Simulation summary

When cubic MoNaFr$_{2}$Br$_{6}$ (Fm$\bar{3}$m) is calculated with r2SCAN+U+rVV10, the mean-field ordering temperature is 4.6 K, the Weiss constant θ is -14 K, the spin-wave bandwidth is 1.6 meV and the spin-wave velocity v$_{sw}$ (maximum) is 1.3 km s⁻¹.